Computed values

Compound & Symmetry & Functional & Energy above the convex hull [meV/atom] & E_coh [eV/atom] & DOS at the Fermi level [per eV per atom] & γ_bare [mJ/(mol K²)] & Volumetric mass density [g cm⁻³] & SOC-corrected formation energy [eV/atom] \\
\hline
Ni3TeSe & P21/m & r²SCAN & 61 & 3.92 & 0.60 & 7.05 & 7.96 & -0.159 \\